Tl2Ag2HfTe4 in P42/mcm (compare: mixture) was studied in RPBE, where its RPBE equilibrium volume equals 38.09 Å³/atom and its RPBE enthalpy of formation ΔHf at 0 K equals -0.471 eV per atom.